Computed values

At the r²SCAN level, ZnMg4O5 (C2/m, #12) shows a unit-cell volume of 187.6 Å³, a number of formula units Z of 2 and a volume per atom of 9.380 Å³. According to vdW-DF3-opt1, Sr4TeS3 (Pm-3m, #221) has a unit cell volume of 233.5 Å³ and a number of formula units Z of 1. According to r2SCAN+D3(BJ)-ATM, ZnPdAgSi2 (C2, #5) has a volume of the unit cell of 166.4 Å³, a number of atoms in the cell of 10 and a volume per atom of 16.64 Å³. According to PET-OMat-S (machine-learned potential), CuAl2 (P4/mmm, #123) has a unit cell volume of 48.77 Å³ and a number of formula units Z of 1. According to PBEsol, Nb3C2 (P4/mbm, #127) has a unit cell volume (10 atoms) of 118.4 Å³. According to r²SCAN, Zn4CdO5 (Immm, #71) has a unit-cell volume of 210.2 Å³ and a number of formula units Z of 2. At the r²SCAN level, AlF3 (P1, #1) shows a cell volume V (28 atoms) of 313.3 Å³. According to PBE, corundum (Al2O3) has a cell volume (hexagonal axes, 30 atoms) of 262.5 Å³. According to r²SCAN, AuNb5 (P2/m, #10) has a unit cell volume of 106.4 Å³, a number of formula units Z of 1 and a volume per atom of 17.74 Å³. According to HSE06, InCuMg2S4 (I-42m, #121) has a volume of the unit cell (Z = 2) of 354.2 Å³. According to PBEsol, ZrHf3N4 (C2/m, #12) has a conventional cell volume of 183.6 Å³ and a number of formula units Z of 2. At the HSE06+D3(BJ) level, Bi2CaS4 (R-3m, #166) shows a cell volume (hexagonal axes) of 505.7 Å³ and a number of atoms in the cell of 21. At the r²SCAN level, PtZrSb2Cl2 (P2/m, #10) shows a volume of the conventional unit cell of 154.9 Å³, a number of atoms in the cell of 6 and a volume per atom of 25.82 Å³. At the Stillinger-Weber (force field) level, ZnHg3STe3 (R3m, #160) shows a volume of the conventional unit cell (hexagonal axes, 24 atoms) of 718.0 Å³. According to r2SCAN+SOC, KLi2NaI4 (I-42m, #121) has a unit cell volume of 669.3 Å³ and a number of formula units Z of 2. At the rVV10 level, Mo2SSe3 (P-3m1, #164) shows a cell volume V of 246.8 Å³ and a number of formula units Z of 2.